Computed values

| compound | space group | theory | remark | result |
|---|---|---|---|---|
| Hf₂Ni₂AlSb | No. 122 | HSE06 + spin-orbit coupling | - | thermopower S (undoped, T = 300 K) -460 μV/K; thermopower S (undoped, T = 600 K) -283 μV/K; thermopower S (undoped, T = 900 K) -235 μV/K |
| SrCuScSe₃ | No. 11 | HSE06 + spin-orbit coupling | - | thermopower S (undoped, T = 600 K) -256 μV/K; thermopower S (undoped, T = 900 K) -206 μV/K |
| CaLa₄Cu₆S₁₀ | No. 2 | r2SCAN + spin-orbit coupling | - | thermopower S (undoped, T = 900 K) 334 μV/K |
| AuGeAs | No. 5 | r2SCAN + spin-orbit coupling | The undoped crystal's own electrons and holes change the coefficient by 10 μV/K or more up to 10¹⁹ per cm³ at 600 K and up to 10²⁰ at 900 K, and the second set's often at heavier doping and lower temperature too. Those values hang on the gap, and on giving electrons and holes the same relaxation time. r2SCAN usually makes a gap too narrow. HSE06 gives these bands a gap of 0.46 eV | thermopower S (undoped, T = 300 K) -97 μV/K; thermopower S (undoped, T = 600 K) -15 μV/K; thermopower S (undoped, T = 900 K) 11 μV/K |
| CuHg₂GaSe₄ | No. 121 | r2SCAN + spin-orbit coupling | The undoped crystal's own electrons and holes change the coefficient by 10 μV/K or more up to 10¹⁹ per cm³ at 300 K, up to 10²⁰ at 600 K and up to 10²⁰ at 900 K, and the second set's often at heavier doping and lower temperature too. Those values, of which some even have their sign reversed, hang on the gap, and on giving electrons and holes the same relaxation time. r2SCAN can close a real gap | thermopower S (undoped, T = 300 K) -73 μV/K; thermopower S (undoped, T = 600 K) -64 μV/K; thermopower S (undoped, T = 900 K) -61 μV/K |
| Pt4SeS3 | P-4m2 | HSE06 + spin-orbit coupling | - | thermopower S (undoped, T = 900 K) -213 μV/K |
| Nb₃B₂ | No. 127 | r2SCAN + spin-orbit coupling | The undoped crystal's own electrons and holes change the coefficient by 10 μV/K or more up to 10²¹ per cm³ at 300 K, up to 10²¹ at 600 K and up to 10²¹ at 900 K, and the second set's often at heavier doping and lower temperature too. Those values hang on the overlap, and on giving electrons and holes the same relaxation time. r2SCAN can close a real gap | thermopower S (undoped, T = 300 K) 5 μV/K; thermopower S (undoped, T = 600 K) 8 μV/K; thermopower S (undoped, T = 900 K) 11 μV/K |
| InTeSe₃ | No. 11 | r2SCAN + spin-orbit coupling | The undoped crystal's own electrons and holes change the coefficient by 10 μV/K or more up to 10²¹ per cm³ at 300 K, up to 10²¹ at 600 K and up to 10²¹ at 900 K, and the second set's often at heavier doping and lower temperature too. Those values hang on the overlap, and on giving electrons and holes the same relaxation time. r2SCAN can close a real gap. HSE06 gives these bands no gap | thermopower S (undoped, T = 300 K) 4 μV/K; thermopower S (undoped, T = 600 K) 12 μV/K; thermopower S (undoped, T = 900 K) 18 μV/K |
| orthorhombic SrPbO₃ | No. 62 | r2SCAN + spin-orbit coupling | The undoped crystal's own electrons and holes change the coefficient by 10 μV/K or more up to 10¹⁹ per cm³ at 900 K, and the second set's often at heavier doping and lower temperature too. Those values hang on the gap, and on giving electrons and holes the same relaxation time. r2SCAN usually makes a gap too narrow | intrinsic Saa(600 K) -342 μV/K; intrinsic Saa(900 K) -319 μV/K; Seebeck tensor component Sbb at 600 K without doping -391 μV/K; Seebeck tensor component Sbb at 900 K without doping -334 μV/K; Seebeck coefficient Sc of the undoped material at 600 K -292 μV/K; Seebeck coefficient Sc of the undoped material at 900 K -290 μV/K |
| Cu₃AsSe₄ | No. 121 | r2SCAN + spin-orbit coupling | The undoped crystal's own electrons and holes change the coefficient by 10 μV/K or more up to 10²¹ per cm³ at 300 K, up to 10²¹ at 600 K and up to 10²¹ at 900 K, and the second set's often at heavier doping and lower temperature too. Those values hang on the overlap, and on giving electrons and holes the same relaxation time. r2SCAN can close a real gap. HSE06 gives these bands no gap | thermopower S (undoped, T = 300 K) 22 μV/K; thermopower S (undoped, T = 600 K) 35 μV/K; thermopower S (undoped, T = 900 K) 43 μV/K |
| BiSiTe3 | P-31m | r2SCAN + spin-orbit coupling | The undoped crystal's own electrons and holes change the coefficient by 10 μV/K or more up to 10¹⁹ per cm³ at 600 K and up to 10¹⁹ at 900 K, and the second set's often at heavier doping and lower temperature too. Those values, of which some even have their sign reversed, hang on the gap, and on giving electrons and holes the same relaxation time. r2SCAN usually makes a gap too narrow. HSE06 gives these bands a gap of 0.34 eV | intrinsic Saa(300 K) -324 μV/K; intrinsic Saa(600 K) -188 μV/K; intrinsic Saa(900 K) -116 μV/K; Seebeck coefficient Sc of the undoped material at 300 K 239 μV/K; Seebeck coefficient Sc of the undoped material at 600 K 211 μV/K; Seebeck coefficient Sc of the undoped material at 900 K 198 μV/K |
| Rh2MoO6 | P42/mnm | HSE06 + spin-orbit coupling | - | thermopower S (undoped, T = 600 K) -246 μV/K; thermopower S (undoped, T = 900 K) -195 μV/K |
| Zr₂N₂Se | No. 194 | r2SCAN + spin-orbit coupling | The undoped crystal's own electrons and holes change the coefficient by 10 μV/K or more up to 10¹⁸ per cm³ at 600 K and up to 10¹⁹ at 900 K, and the second set's often at heavier doping and lower temperature too. Those values hang on the gap, and on giving electrons and holes the same relaxation time. r2SCAN usually makes a gap too narrow | thermopower S (undoped, T = 300 K) -129 μV/K; thermopower S (undoped, T = 600 K) -129 μV/K; thermopower S (undoped, T = 900 K) -126 μV/K |
| PrAgSn | No. 186 | HSE | - | intrinsic Saa(300 K) -15 μV/K; intrinsic Saa(600 K) -21 μV/K; intrinsic Saa(900 K) -22 μV/K; Seebeck coefficient Sc of the undoped material at 300 K -27 μV/K; Seebeck coefficient Sc of the undoped material at 600 K -44 μV/K; Seebeck coefficient Sc of the undoped material at 900 K -49 μV/K |
| In2SiS3 | P-1 | r2SCAN + spin-orbit coupling | - | thermopower S (undoped, T = 900 K) -98 μV/K |
| Ge₃Si₁₃ | No. 1 | HSE06 + spin-orbit coupling | - | thermopower S (undoped, T = 600 K) -126 μV/K; thermopower S (undoped, T = 900 K) -40 μV/K |
| MgBeSn2P4 | I-4 | r2SCAN + spin-orbit coupling | - | intrinsic Saa(900 K) -207 μV/K; Seebeck coefficient Sc of the undoped material at 900 K 359 μV/K |
| Cd₂ZnO₃ | No. 44 | r2SCAN + spin-orbit coupling | The undoped crystal's own electrons and holes change the coefficient by 10 μV/K or more up to 10¹⁸ per cm³ at 300 K, up to 10²⁰ at 600 K and up to 10²⁰ at 900 K, and the second set's often at heavier doping and lower temperature too. Those values, of which some even have their sign reversed, hang on the gap, and on giving electrons and holes the same relaxation time. r2SCAN usually makes a gap too narrow. HSE06 gives these bands a gap of 1.25 eV | intrinsic Saa(300 K) -307 μV/K; intrinsic Saa(600 K) -151 μV/K; intrinsic Saa(900 K) -109 μV/K; Seebeck tensor component Sbb at 300 K without doping -286 μV/K; Seebeck tensor component Sbb at 600 K without doping -142 μV/K; Seebeck tensor component Sbb at 900 K without doping -105 μV/K |
| In2Te2Se | Cc | HSE06 + spin-orbit coupling | - | thermopower S (undoped, T = 900 K) -502 μV/K |
| Sr₂WN₃ | No. 2 | HSE06 + spin-orbit coupling | - | thermopower S (undoped, T = 900 K) -866 μV/K |
| Hg5Te4S | R3m | r2SCAN + spin-orbit coupling | The undoped crystal's own electrons and holes change the coefficient by 10 μV/K or more up to 10¹⁹ per cm³ at 300 K, up to 10²⁰ at 600 K and up to 10²⁰ at 900 K, and the second set's often at heavier doping and lower temperature too. Those values, of which some even have their sign reversed, hang on the gap, and on giving electrons and holes the same relaxation time. r2SCAN usually makes a gap too narrow | intrinsic Saa(300 K) 25 μV/K; intrinsic Saa(900 K) 1 μV/K |
| TiRuSi | Pnma | r2SCAN + spin-orbit coupling | The undoped crystal's own electrons and holes change the coefficient by 10 μV/K or more up to 10²¹ per cm³ at 300 K, up to 10²¹ at 600 K and up to 10²¹ at 900 K, and the second set's often at heavier doping and lower temperature too. Those values, of which some even have their sign reversed, hang on the overlap, and on giving electrons and holes the same relaxation time. HSE06 gives these bands no gap | Seebeck coefficient Sc of the undoped material at 300 K -19 μV/K; Seebeck coefficient Sc of the undoped material at 600 K -17 μV/K; Seebeck coefficient Sc of the undoped material at 900 K -16 μV/K |
| SnSiSe4 | P-42c | HSE06 + spin-orbit coupling | - | intrinsic Saa(900 K) -620 μV/K; Seebeck coefficient Sc of the undoped material at 900 K -576 μV/K |
| YSb3S6 | P21/m | r2SCAN + spin-orbit coupling | The undoped crystal's own electrons and holes change the coefficient by 10 μV/K or more up to 10¹⁸ per cm³ at 900 K, and the second set's often at heavier doping and lower temperature too. Those values hang on the gap, and on giving electrons and holes the same relaxation time. r2SCAN usually makes a gap too narrow. HSE06 gives these bands a gap of 1.49 eV | undoped thermopower at 600 K with ∇T along the direction of best electrical conduction -317 μV/K; undoped thermopower at 900 K with ∇T along the direction of best electrical conduction -192 μV/K; undoped Seebeck coefficient along the second-best conducting direction at 600 K -520 μV/K; undoped Seebeck coefficient along the second-best conducting direction at 900 K -400 μV/K; undoped Seebeck coefficient along the third-best conducting direction at 600 K 427 μV/K; undoped Seebeck coefficient along the third-best conducting direction at 900 K 298 μV/K |